Q: What does ensemble Monte Carlo (on r²SCAN's valleys corrected by HSE06) give for Mg2CdSe3 [Cc]?
A: The fall of the electrons' velocity between the field of its maximum and twice that field is 34 %, the maximum drift velocity of electrons is 1.77 10⁷ cm/s, the field at which electrons reach 90% of their maximum velocity is 51 kV/cm, the electron mobility along the field by Monte Carlo is 390 cm²/(V s), the field at the electrons' peak velocity is 66 kV/cm and the mean energy of electrons at 100 kV/cm is 0.816 eV.